Calculated properties

Compound, Space group, Method, Result
Li2AgAl2, "R-3m, #166", DFT-r2SCAN, volume of the unit cell (hexagonal axes) 227.8 Å³; number of atoms in the cell 15; volume per atom 15.19 Å³
Hf4ZrSnN8, Amm2, DFT-PBEsol, volume of the unit cell 332.1 Å³; number of formula units Z 2
BaCa3S4, "Cmmm, #65", r²SCAN+rVV10, volume of the unit cell 405.0 Å³; number of formula units Z 2
Sc2NiZn, P4/mmm, DFT-r2SCAN, volume of the unit cell (4 atoms) 68.04 Å³
thortveitite-type magnesium pyroarsenate, -, DFT-PBE, volume of the unit cell (Z = 2) 270.2 Å³; volume per atom 12.28 Å³
Au10SnGe, "P-1, #2", DFT-HSE06, volume of the unit cell 216.8 Å³; number of formula units Z 1; volume per atom 18.07 Å³
AlVO2(BO3), "Cmc21, #36", r²SCAN+U, volume of the unit cell 297.0 Å³; number of formula units Z 4
aragonite calcium carbonate, -, DFT-HSE06, volume of the unit cell 228.2 Å³; number of atoms in the cell 20
Ir3Ga, "Cmmm, #65", r²SCAN+SOC, volume of the unit cell 113.5 Å³; number of formula units Z 2; volume per atom 14.18 Å³
rhombohedral antimony triiodide, -, r²SCAN+D4, volume of the unit cell (hexagonal axes) 1015 Å³; number of formula units Z 6
Hf5VC6, "C2/m, #12", SevenNet-0 (machine-learned potential), volume of the unit cell 290.7 Å³; number of formula units Z 2
Li4In3I13, P-43m, DFT-PBE, volume of the unit cell (Z = 1) 1743 Å³
Ag2Pt3Zn, P4/mmm, DFT-r2SCAN, volume of the unit cell (Z = 1) 92.98 Å³
TiWN2, "P-6m2, #187", DFT-r2SCAN, volume of the unit cell 39.59 Å³; number of atoms in the cell 4
Be4SiN4, "Pmm2, #25", DFT-r2SCAN, volume of the unit cell 66.60 Å³; number of formula units Z 1; volume per atom 7.400 Å³
TlBiTe2, R3m, BLYP, "volume of the unit cell (hexagonal axes, Z = 3) 493.1 Å³"